Task: estimate the r2SCAN meta-GGA result for the (112) surface of YbCuGa3 (space group C2/m) (ending in Cu over Ga).
Answer: mean tensile surface stress (τ<sub>11</sub> + τ<sub>22</sub>)/2 1.5 N/m

Task: estimate the r2SCAN+rVV10 result for the LiBa<sub>2</sub>N (110) surface (space group No. 137) (LiBa-terminated, with N beneath).
Answer: mean tensile surface stress (τ<sub>11</sub> + τ<sub>22</sub>)/2 0.3 N/m

Q: What does r2SCAN meta-GGA give for the BaRh<sub>2</sub>Si<sub>2</sub> (100) surface (space group No. 14) (Si-terminated, with Rh beneath)?
A: The mean tensile surface stress (τ<sub>11</sub> + τ<sub>22</sub>)/2 is -0.1 N/m.

Task: estimate the r2SCAN+rVV10 result for the HgZn<sub>3</sub>Te<sub>4</sub> (110) surface (space group No. 31) (ZnTe-terminated, with Te beneath).
Answer: mean tensile surface stress (τ<sub>11</sub> + τ<sub>22</sub>)/2 0.3 N/m

Task: estimate the r2SCAN meta-GGA result for the GaV<sub>2</sub>O<sub>5</sub> (001) surface (space group No. 2) (terminated by half a layer of O, with 2 O and GaVO<sub>2</sub> beneath).
Answer: mean tensile surface stress (τ<sub>11</sub> + τ<sub>22</sub>)/2 0.4 N/m

Task: estimate the r2SCAN+rVV10 result for the La<sub>6</sub>SiP<sub>4</sub> (100) surface (space group No. 63) (La<sub>6</sub>SiP<sub>4</sub>-terminated, with La<sub>6</sub>SiP<sub>4</sub> beneath).
Answer: mean tensile surface stress (τ<sub>11</sub> + τ<sub>22</sub>)/2 0.4 N/m

Q: What does r2SCAN meta-GGA give for the epsilon-AuSn<sub>2</sub> (010) surface (Sn-terminated, with Au beneath)?
A: The mean tensile surface stress (τ<sub>11</sub> + τ<sub>22</sub>)/2 is -0.1 N/m.

Task: estimate the r2SCAN meta-GGA result for the B31 NiSi (011) surface (Si-terminated, with Ni beneath).
Answer: mean tensile surface stress (τ<sub>11</sub> + τ<sub>22</sub>)/2 -0.4 N/m

Task: estimate the r2SCAN+rVV10 result for the CrO<sub>3</sub> (010) surface (space group No. 40) (O-terminated, with O beneath).
Answer: mean tensile surface stress (τ<sub>11</sub> + τ<sub>22</sub>)/2 0.0 N/m

Task: estimate the r2SCAN meta-GGA result for the (100) surface of TaNiGe (space group Pnma) (ending in Ta over Ni).
Answer: mean tensile surface stress (τ<sub>11</sub> + τ<sub>22</sub>)/2 -0.6 N/m

Q: What does r2SCAN meta-GGA give for the LaPdP (10-10) surface (space group No. 194) (terminated by half a layer of La, with PdP beneath)?
A: The mean tensile surface stress (τ<sub>11</sub> + τ<sub>22</sub>)/2 is -0.8 N/m.

Task: estimate the r2SCAN meta-GGA result for the (001) surface of Lu2O2(O2) (space group C2/m) (ending in O over Lu).
Answer: mean tensile surface stress (τ<sub>11</sub> + τ<sub>22</sub>)/2 4.7 N/m

Q: What does r2SCAN meta-GGA give for the SrAg<sub>2</sub>Al<sub>5</sub> (011) surface (space group No. 71) (terminated by half a layer of Sr, with Al beneath)?
A: The mean tensile surface stress (τ<sub>11</sub> + τ<sub>22</sub>)/2 is 1.1 N/m.

Q: What does r2SCAN+rVV10 give for the BiSn<sub>3</sub>Se<sub>6</sub> (100) surface (space group No. 11) (Sn-terminated, with Se and SnSe beneath)?
A: The mean tensile surface stress (τ<sub>11</sub> + τ<sub>22</sub>)/2 is 0.8 N/m.

Task: estimate the r2SCAN meta-GGA result for the YPd<sub>2</sub>B<sub>2</sub>C (112) surface (space group No. 139) (B-terminated, with YPd<sub>2</sub>C beneath).
Answer: mean tensile surface stress (τ<sub>11</sub> + τ<sub>22</sub>)/2 1.4 N/m

Q: What does r2SCAN meta-GGA give for the (0001) surface of B13C2 (space group R-3m) (ending in 3 B over C)?
A: The mean tensile surface stress (τ<sub>11</sub> + τ<sub>22</sub>)/2 is 1.7 N/m.

Task: estimate the r2SCAN+rVV10 result for the (001) surface of VO(S2O7)(SO4) (space group P-1) (ending in O over 2 O) (remark: The electron affinity lies outside the usual range, so it may be wrong).
Answer: mean tensile surface stress (τ<sub>11</sub> + τ<sub>22</sub>)/2 0.2 N/m

Task: estimate the r2SCAN meta-GGA result for the ZrCr<sub>2</sub> (001) surface (space group No. 141) (terminated by half a layer of Cr, with Zr beneath).
Answer: mean tensile surface stress (τ<sub>11</sub> + τ<sub>22</sub>)/2 -0.3 N/m

Task: estimate the r2SCAN meta-GGA result for the Co<sub>3</sub>Ni<sub>7</sub> (11-2) surface (space group No. 12) (Co<sub>3</sub>Ni<sub>7</sub>-terminated, with Co<sub>3</sub>Ni<sub>7</sub> beneath).
Answer: mean tensile surface stress (τ<sub>11</sub> + τ<sub>22</sub>)/2 2.2 N/m

Task: estimate the r2SCAN meta-GGA result for the Ca<sub>4</sub>Pt<sub>3</sub>Au (001) surface (space group No. 123) (terminated by half a layer of PtAu, with 2 Ca beneath).
Answer: mean tensile surface stress (τ<sub>11</sub> + τ<sub>22</sub>)/2 -0.2 N/m

Task: estimate the r2SCAN meta-GGA result for the V<sub>3</sub>SiC (130) surface (space group No. 63) (Si-terminated, with V beneath).
Answer: mean tensile surface stress (τ<sub>11</sub> + τ<sub>22</sub>)/2 2.5 N/m

Task: estimate the r2SCAN meta-GGA result for the ZnPdGaO<sub>4</sub> (001) surface (space group No. 12) (terminated by half a layer of Ga, with Zn beneath).
Answer: mean tensile surface stress (τ<sub>11</sub> + τ<sub>22</sub>)/2 -0.2 N/m